SSc2 (space group P-3m1) (+1.2% axial strain in the [1-100] direction) was studied in WC, where its wavenumber of the lowest-lying optical phonon at the Brillouin zone centre (negative if imaginary) equals 178.1 cm^-1. Si2TaTi2 (space group P4/mbm) was studied in r²SCAN, where its CIELAB lightness equals 76, its redness (a*) equals 0.00, its CIELAB yellow-blue coordinate b* equals 3 and its chroma (C*_ab) equals 3.